Simulation summary

compound; space group; theory; volume of the unit cell [Å³]; number of atoms in the cell
orthorhombic tungstyl chloride; Pmc2₁; rev-vdW-DF2; 237.3; 10